First-principles data

1. wurtzite InP in No. 186, Eu incorporated on the In sublattice: r2SCAN+rVV10 with HSE06 band edges ε(0/1-) − E_v 0.75 eV, E_c − ε(0/1-) 0.73 eV
2. calcium ferrite-type MgAl2O4 in Pnma, Mg vacancy: HSE06 (remark: further charges may be stable) ε(2+/0) − E_v 0.85 eV, E_c − ε(2+/0) 6.28 eV, ε(0/2-) − E_v 1.32 eV, E_c − ε(0/2-) 5.81 eV
3. Sc2(SeO3)3 in No. 176, O self-interstitial: r2SCAN with HSE06 band edges ε(0/2-) − E_v 3.77 eV, E_c − ε(0/2-) 1.94 eV
4. low quartz (SiO2), B–F complex (B(Si)–F(i)): PBE0 (remark: B_Si–F_i(-2) is lower with its parts further apart; B_Si–F_i can rearrange into a lower defect) ε(1-/2-) − E_v 4.56 eV
5. anatase TiO2 in I41/amd, Al on Ti's site: HSE06 (remark: the host may rearrange around Al_Ti(+1)) ε(1+/0) − E_v 0.61 eV, E_c − ε(1+/0) 3.04 eV
6. MgIn2SnAs4 in I-42m, Mg on In's site: HSE06 ε(0/1-) − E_v 0.03 eV, E_c − ε(0/1-) 0.89 eV
7. KBi2CuS4 in No. 36, S self-interstitial: HSE06 (remark: further charges may be stable) ε(0/2-) − E_v 1.32 eV, E_c − ε(0/2-) 0.18 eV
8. Ca2HfZrO6 in No. 14, N incorporated on the O sublattice, reduced coordinates (0.14, 0.2, 0.44), position 4e: r2SCAN with HSE06 band edges (remark: further charges may be stable) ε(3+/2+) − E_v 1.38 eV, E_c − ε(3+/2+) 4.48 eV, ε(2+/0) − E_v 1.85 eV, E_c − ε(2+/0) 4.00 eV, ε(0/1-) − E_v 2.26 eV, E_c − ε(0/1-) 3.59 eV